Simulation summary

the study of doping limits (r2SCAN+rVV10, against HSE06's band edges) run on MgGa2GeN4 in Pmn21 finished: VBM-referenced Fermi energy at the hole-doping limit = 1.59 eV, EC − EF at the n-type doping limit = 0.91 eV
the study of doping limits (r2SCAN, against HSE06's band edges) run on Pr2OBr2 in P-4m2 finished: VBM-referenced Fermi energy at the hole-doping limit = -0.34 eV, EC − EF at the n-type doping limit = -1.13 eV
the study of doping limits (r2SCAN, against HSE06's band edges) run on SrNb2Se4 in P212121 finished: VBM-referenced Fermi energy at the hole-doping limit = -1.36 eV, EC − EF at the n-type doping limit = 1.13 eV
the study of doping limits (r2SCAN+rVV10, against HSE06's band edges) run on β-GaSe in P63/mmc finished: VBM-referenced Fermi energy at the hole-doping limit = -0.80 eV
the study of doping limits (r2SCAN, against HSE06's band edges) run on Ba3Bi2TeO9 in P-3c1 finished: VBM-referenced Fermi energy at the hole-doping limit = 0.42 eV
the study of doping limits (r2SCAN, against HSE06's band edges) run on ZnMoO4 in C2/m finished: VBM-referenced Fermi energy at the hole-doping limit = 1.69 eV
the study of doping limits (r2SCAN, against HSE06's band edges) run on CuAuAl2O4 in R-3m finished: VBM-referenced Fermi energy at the hole-doping limit = -1.34 eV, EC − EF at the n-type doping limit = 1.50 eV